* zirconium titanate (ZrTiO4) (Cmmm, no. 65): GGA-PBE unit cell volume 142.2 Å³, number of atoms in the cell 12
* wurtzite-stannite Ag2ZnGeS4: PET-OMAD-S (machine-learned potential) unit cell volume (Z = 2) 333.6 Å³
* MgZn2O3 (Cm): LDA unit cell volume 274.9 Å³, number of atoms in the cell 24, volume per atom 11.46 Å³
* beta-manganese dioxide (P42/mnm, no. 136): PBE+U unit cell volume 57.66 Å³, number of atoms in the cell 6
* Ge1 Ni2 P1 Y1 (I4mm, no. 107): PET-OMat-S (machine-learned potential) unit cell volume (Z = 2) 150.8 Å³
* Ba3 Br2 Si1 (Immm, no. 71): GGA-PBEsol unit cell volume 443.8 Å³, number of formula units Z 2
* N5 Nb3 Ta2 (C2/m, no. 12): AM05 unit cell volume 210.9 Å³, number of formula units Z 2
* Mo3 Na1 Re3 Se2 Te6 (R3, no. 146): r²SCAN+rVV10 unit cell volume (hexagonal axes) 1074 Å³, number of formula units Z 3, volume per atom 23.87 Å³
* Cl2 F6 Fe1 (R-3, no. 148): r²SCAN+D3(BJ) (remark: doubtful) unit cell volume (hexagonal axes, 27 atoms) 397.5 Å³
* Al1 V1 (P4/mmm, no. 123): SevenNet-l3i5 (machine-learned potential) unit cell volume (Z = 1) 28.62 Å³
* rocksalt lead selenide (Fm-3m, no. 225): LDA unit cell volume 219.3 Å³, number of atoms in the cell 8
* CrW3C2N2 (P3m1): PET-OMat-S (machine-learned potential) unit cell volume 79.35 Å³, number of atoms in the cell 8, volume per atom 9.918 Å³
* Cu3 Pt1 Y3 (Imm2, no. 44): r²SCAN unit cell volume (Z = 2) 290.8 Å³
* full-Heusler Fe2NbAl (Fm-3m): GGA-PBE unit cell volume 206.7 Å³, number of atoms in the cell 16
* Al2 Co3 Ru1 (P4mm, no. 99): GGA-PBEsol unit cell volume (6 atoms) 70.84 Å³, volume per atom 11.81 Å³
* Ta4AsP3 (C2): PET-OMAD-S (machine-learned potential) unit cell volume 253.8 Å³, number of formula units Z 2, volume per atom 15.86 Å³